According to r²SCAN+rVV10, amorphous TiNbTaOx (Ti:Nb:Ta = 74:20:6) (remark: a learned potential made the glass; this method failed its lab check; its conductivities tend to be low) has an Allen–Feldman thermal conductivity κ_AF at 300 K of 1.09 W/mK and a thermal diffusivity coefficient at 300 K of 0.425 mm²/s.

At the r²SCAN+rVV10 level, amorphous TaAlNbOx (Ta:Al:Nb = 51:31:18) (remark: a learned potential made the glass; this method failed its lab check; its conductivities tend to be low) shows an Allen–Feldman thermal conductivity κ_AF at 300 K of 0.705 W/mK and a thermal diffusivity coefficient at 300 K of 0.321 mm²/s.

According to r²SCAN+rVV10, amorphous As–Sb–Te (50 at.% As, 17 at.% Sb and 33 at.% Te) (remark: a learned potential made the glass; this method failed its lab check; its conductivities tend to be low) has an Allen–Feldman thermal conductivity κ_AF at 300 K of 0.149 W/mK and a thermal diffusivity coefficient at 300 K of 0.112 mm²/s.

At the r²SCAN+rVV10 level, amorphous As–Sb–Te (21 at.% As, 32 at.% Sb and 47 at.% Te) (remark: a learned potential made the glass; this method failed its lab check; its conductivities tend to be low) shows an Allen–Feldman thermal conductivity κ_AF at 300 K of 0.158 W/mK and a thermal diffusivity coefficient at 300 K of 0.128 mm²/s.

According to r²SCAN+rVV10, amorphous HfAlLaTiOx (Hf:Al:La:Ti = 33:25:23:19) (remark: a learned potential made the glass; this method failed its lab check; its conductivities tend to be low) has an Allen–Feldman thermal conductivity κ_AF at 300 K of 0.799 W/mK and a thermal diffusivity coefficient at 300 K of 0.336 mm²/s.

At the r²SCAN+rVV10 level, amorphous SiN (atomic ratio Si:N = 62:38, 2.821 g/cc) (remark: a learned potential made the glass; this method failed its lab check; its conductivities tend to be low) shows an Allen–Feldman thermal conductivity κ_AF at 300 K of 1.00 W/mK and a thermal diffusivity coefficient at 300 K of 0.506 mm²/s.

At the r²SCAN+rVV10 level, amorphous Ge16Se54S30 (remark: a learned potential made the glass; this method failed its lab check; its conductivities tend to be low) shows an Allen–Feldman thermal conductivity κ_AF at 300 K of 0.119 W/mK and a thermal diffusivity coefficient at 300 K of 0.0939 mm²/s.

According to r²SCAN+rVV10, amorphous HfMgOx (Hf:Mg = 57:43) (remark: a learned potential made the glass; this method failed its lab check; its conductivities tend to be low) has an Allen–Feldman thermal conductivity κ_AF at 300 K of 0.872 W/mK and a thermal diffusivity coefficient at 300 K of 0.332 mm²/s.

At the r²SCAN+rVV10 level, amorphous In–Sb–Te (11 at.% In, 34 at.% Sb and 55 at.% Te) (remark: a learned potential made the glass; this method failed its lab check; its conductivities tend to be low) shows an Allen–Feldman thermal conductivity κ_AF at 300 K of 0.159 W/mK and a thermal diffusivity coefficient at 300 K of 0.137 mm²/s.

At the r²SCAN+rVV10 level, amorphous SnWMgOx (Sn:W:Mg = 71:16:13) (remark: a learned potential made the glass; this method failed its lab check; its conductivities tend to be low) shows an Allen–Feldman thermal conductivity κ_AF at 300 K of 0.717 W/mK and a thermal diffusivity coefficient at 300 K of 0.304 mm²/s.

According to r²SCAN+rVV10, amorphous LuHfTiOx (Lu:Hf:Ti = 37:34:29) (remark: a learned potential made the glass; this method failed its lab check; its conductivities tend to be low) has an Allen–Feldman thermal conductivity κ_AF at 300 K of 0.759 W/mK and a thermal diffusivity coefficient at 300 K of 0.309 mm²/s.

At the r²SCAN+rVV10 level, amorphous P–Se (12 at.% P and 88 at.% Se) (remark: a learned potential made the glass; this method failed its lab check; its conductivities tend to be low) shows an Allen–Feldman thermal conductivity κ_AF at 300 K of 0.127 W/mK and a thermal diffusivity coefficient at 300 K of 0.0989 mm²/s.